## AsS<sub>3</sub> (P321, trigonal)
r²SCAN+rVV10 results
closest approach in energy of the next band to the lowest conduction band in the vicinity of the CBM: 0.21 eV
lightest principal electron mass: 1.72 m_0
maximum directional electron effective mass: 1.98 m_0
absolute CBM offset between spin channels: 0.00 eV
CB to CB+1 separation ΔE at the CBM k-point: 0.67 eV
minimum splitting between the top two valence bands near the VBM: 0.73 eV